Calculated properties

Na2Zn2O3 [P21/c] was studied in PBE, where its total magnetic moment equals 0.00 μB per formula unit.
Within r2SCAN+D3(BJ), Mo2ZrVSe8 [Pmm2] (remark: another spin order may be lower) is found to have a total magnetic moment per formula unit of 0.77 μB.
Within r2SCAN, Cs2ZnTiS4 [Fddd] is found to have a total magnetic moment of 0.00 μB/formula unit.
Li2Pt(OH)6 [P-31m] was studied in r2SCAN+rVV10, where its total spin moment per formula unit equals 0.00 μB.
Within r2SCAN+U, RbCuCoO2 [Fmmm] is found to have a magnetic moment of 0.00 μB/formula unit.
Within BLYP, HoRh [Pm-3m] (remark: 4f moments left out) is found to have a M_tot per f.u. of 0.00 μB.
ReAsS [Pmn21] was studied in r2SCAN+rVV10, where its net moment equals 0.00 μB/formula unit.
La2Au2Cd [P4/mbm] was studied in r2SCAN, where its magnetic moment equals 0.00 μB per formula unit.
Within r2SCAN, RbBrCl3 [I4/mmm] is found to have a total magnetic moment of 0.00 μB/formula unit.
Pd3Hg5Te [P-4m2] was studied in r2SCAN+rVV10, where its total magnetic moment per formula unit equals 0.00 μB.
Within r2SCAN, AlPO4 [P32] is found to have a M_tot per f.u. of 0.00 μB.
Within PBE, γ-Ag3SI is found to have a total magnetic moment per formula unit of 0.00 μB.
Within HISS, Li3CeBi2 [C2/m] (remark: another spin order may be lower) is found to have a total magnetic moment of 1.00 μB per formula unit.
Within PBE, NiAs-type VS [P63/mmc] is found to have a net moment of 0.00 μB/formula unit.
Within r2SCAN, Ca3Be3W2O12 [Ia-3d] is found to have a net moment per formula unit of 0.00 μB.
Within r2SCAN, Al2BiSb [I-42d] is found to have a total spin moment per formula unit of 0.00 μB.
Within r2SCAN, Sc3Se2 [R-3m] is found to have a total spin moment of 0.78 μB per formula unit.
V4SeS7 [R3m] was studied in HSE06+D3(BJ) (remark: another spin order may be lower), where its total magnetic moment equals 4.00 μB per formula unit.
TlV(SO4)2 [C2/m] was studied in r2SCAN+U (remark: the magnetic order is undecided), where its magnetic moment equals 0.00 μB per formula unit.
Ho4SiTe3 [Cmmm] was studied in r2SCAN+rVV10 (remark: 4f moments left out), where its magnetic moment equals 0.00 μB/formula unit.
ThAgSn2 [I4/mmm] was studied in r2SCAN, where its net moment equals 0.00 μB/formula unit.
Within r2SCAN, LiCeOsSi2 [P4/nmm] is found to have a net magnetic moment of 0.81 μB/formula unit.
TmCo3B2 [P6/mmm] was studied in r2SCAN (remark: 4f moments left out), where its total magnetic moment equals 0.27 μB/formula unit.
Within LDA, D8m Cr5Si3 is found to have a net moment per formula unit of 0.00 μB.